formula; symmetry; theory; remark; result
orthorhombic BaZn2As2; -; r²SCAN-L; -; "unit cell volume 468.8 Å³; number of atoms in the cell 20"
Mn6Si; R-3m; r2SCAN; doubtful; "unit cell volume (hexagonal axes) 289.1 Å³; number of atoms in the cell 21"
MgZn3O2S2; C2; r2SCAN; -; "unit cell volume 247.9 Å³; number of formula units Z 2"
rhombohedral Y3O3Te; R-3; r2SCAN; -; "unit cell volume (hexagonal axes) 824.9 Å³; number of atoms in the cell 42"
tetragonal Fe4Al3GaGe4; I4mm; HSE06; -; unit cell volume (24 atoms) 335.6 Å³
trigonal Sc2MoC3; P-3m1; r2SCAN; -; unit cell volume (Z = 1) 69.36 Å³
orthorhombic Mn5Co6Ge; Immm; r2SCAN; -; unit cell volume (Z = 2) 275.4 Å³
tetragonal cesium silver bismuth iodide (Cs2AgBiI6); P4/mmm; r2SCAN; -; "unit cell volume 457.8 Å³; number of formula units Z 1; volume per atom 45.78 Å³"
orthorhombic HfTiZnB2; Amm2; r2SCAN; -; "unit cell volume 121.1 Å³; number of atoms in the cell 10"
rhombohedral antimony telluride; -; PBE+D3(BJ); -; unit cell volume (hexagonal axes, 15 atoms) 472.4 Å³
tetragonal SrLa2Sn2; P4/mbm; r2SCAN; -; unit cell volume (10 atoms) 343.8 Å³
cubic BaCd3F8; Pm-3m; PET-OMAD-S (machine-learned potential); -; "unit cell volume 174.1 Å³; number of formula units Z 1"